DFT results

vanadyl difluoride (VOF2) (P1)
functional: r2SCAN+U
mean Bader charge (V): 2.29 e
mean Bader charge (O): -0.88 e
mean Bader charge (F): -0.71 e

Mn2NbO3(PO4) (Cm)
functional: r2SCAN+U
mean Bader charge (Mn): 1.60 e
mean Bader charge (Nb): 2.80 e
mean Bader charge (P): 3.88 e
mean Bader charge (O): -1.41 e

Cu5AgAu4 (Pmmm)
functional: r²SCAN
mean Bader charge (Cu): 0.31 e
mean Bader charge (Ag): -0.05 e
mean Bader charge (Au): -0.38 e

hexagonal Mn5Si3 (P63/mcm)
functional: r²SCAN
mean Bader charge (Mn): 0.38 e
mean Bader charge (Si): -0.63 e

Na2CdPtO4 (P2/m)
functional: r²SCAN
mean Bader charge (Na): 0.87 e
mean Bader charge (Cd): 1.21 e
mean Bader charge (Pt): 1.50 e
mean Bader charge (O): -1.12 e

Eu5Sn3S12 (Pmc2_1)
functional: r²SCAN
mean Bader charge (Eu): 1.69 e
mean Bader charge (Sn): 1.67 e
mean Bader charge (S): -1.12 e

(NH4)2Cu(PO3F)2·2H2O (C2/m)
functional: r2SCAN+U+rVV10
mean Bader charge (N): -1.17 e
mean Bader charge (H): 0.54 e
mean Bader charge (Cu): 1.36 e
mean Bader charge (P): 3.88 e
mean Bader charge (O): -1.45 e
mean Bader charge (F): -0.85 e

CaLaAgTe3 (P2_1/m)
functional: r2SCAN+rVV10
mean Bader charge (Ag): 0.00 e
mean Bader charge (Ca): 1.50 e
mean Bader charge (La): 1.72 e
mean Bader charge (Te): -1.07 e

K3BeCl5 (I4/mcm)
functional: r2SCAN+rVV10
mean Bader charge (K): 0.86 e
mean Bader charge (Be): 1.72 e
mean Bader charge (Cl): -0.86 e

Sc6In5Sn (Immm)
functional: r²SCAN
mean Bader charge (Sc): 1.24 e
mean Bader charge (In): -1.19 e
mean Bader charge (Sn): -1.45 e

CaZnAs2 (P4/nmm)
functional: r²SCAN
mean Bader charge (Ca): 1.43 e
mean Bader charge (Zn): 0.48 e
mean Bader charge (As): -0.95 e

Tb4Ni13C4 (Cmmm)
functional: r²SCAN
mean Bader charge (Tb): 1.59 e
mean Bader charge (Ni): -0.19 e
mean Bader charge (C): -0.98 e

La21Fe8Sn7C12 (Fm-3m)
functional: r²SCAN
mean Bader charge (La): 1.45 e
mean Bader charge (Fe): 0.33 e
mean Bader charge (Sn): -1.97 e
mean Bader charge (C): -1.61 e

ordered In0.5Ga0.5Sn (P4/mmm)
functional: r²SCAN
mean Bader charge (In): 0.14 e
mean Bader charge (Ga): -0.05 e
mean Bader charge (Sn): -0.05 e

Ag5Pb2O6 (P-31m)
functional: r²SCAN
mean Bader charge (Ag): 0.51 e
mean Bader charge (Pb): 1.96 e
mean Bader charge (O): -1.08 e

ordered Mg0.25Cd0.75Te (Amm2)
functional: r2SCAN+rVV10
mean Bader charge (Mg): 1.60 e
mean Bader charge (Cd): 0.61 e
mean Bader charge (Te): -0.86 e